DFT results

## N2 Si1 Zn1 in R3m, No. 160, under 6 GPa pressure
PBEsol results
calculated energy gap: 0.8 eV

## C16H11BrO in Pc, No. 7
r²SCAN+rVV10 results
E_above_hull: 199 meV atom⁻¹
cohesion energy: 5.32 eV atom⁻¹
volumetric mass density: 1.68 g/cm^3

## Pnnm CrB4(101) on Fd-3m Ge(100)
r²SCAN+rVV10 results
remark: this method failed a lab check: work of separation
work of separation W_sep: 1.97 J/m^2

## CaAg2 in Imma
r2SCAN results
Δa/a (%) per 1% ΔV/V: 0.27
Δb/b (%) per 1% ΔV/V: 0.53
% change in c per 1% change in cell volume: 0.20

## Au1 Cs2 Na1 O1 in P4/mmm, No. 123
PBEsol results
electron effective mass: 0.27 m0

## Ba4 Fe1 O8 Ta1 in Cmmm, No. 65, calculated at 600 K
r²SCAN+U results
cutoff frequency for 50% of the phonon heat transport: 52 cm⁻¹
cutoff frequency for 90% of the phonon heat transport: 242 cm⁻¹

## In1 K1 P2 S7 in C2, No. 5, K 2p XPS peak, reference: potassium, in space group 229
r2SCAN results
core-level binding energy referenced to the VBM: 292.91 eV
core-level shift: -1.69 eV
initial-state contribution to the core-level shift: -3.09 eV
screening contribution to ΔEB: 1.40 eV

## Au1 Cu1 Ga2 Te4 in I-42m, No. 121
r²SCAN+rVV10 results
imaginary part of the interband dielectric function at 3 eV: 9.6
imaginary part of the interband dielectric function at 5 eV: 10

## SrBeF4 in P21/c, (001) surface
r2SCAN results
specific surface energy: 0.5 J/m^2

## Mn2TaSe6 in C2/m
r²SCAN+rVV10 results
total magnetic moment per atom: 0.8 μB/atom

## ZrH2(101) [I4/mmm]/Lu2O3(110) [Ia-3] interface
r²SCAN+rVV10 with HSE06 band edges results
remark: this method failed a lab check: a barrier's change between two metals on one substrate
n-type Schottky barrier height: 1.60 eV
p-type Schottky barrier height: 4.11 eV

## B1 H2 Mn1 O6 P1 in P3121, No. 152
r²SCAN+U results
nearest-neighbour bond length d(H–O): 0.97 Å
nearest-neighbour bond length d(B–O): 1.45 Å
nearest-neighbour bond length d(P–O): 1.52 Å
nearest-neighbour bond length d(Mn–O): 2.15 Å